Calculated properties

Within MACE-MPA-0 (machine-learned potential), Ta3N2 (space group R-3c, #167) is found to have a bulk modulus K of 304 GPa. Within r²SCAN, V6ZnAl (space group Amm2, #38) is found to have a bulk modulus K of 136 GPa. Within r²SCAN, Mn3RhAs4 (space group P2/m) is found to have a bulk modulus K of 90 GPa. Within LDA, Zn3Ga2Sn3N8 (space group P-4, #81) is found to have a bulk modulus K of 165 GPa.